PtCu2Er2Ba3O10(001) (space group C2/m), top layer half a plane of O, then BaO, from the bulk band edges / r2SCAN (remark: 4f levels left out) / surface electron affinity: 3.61 eV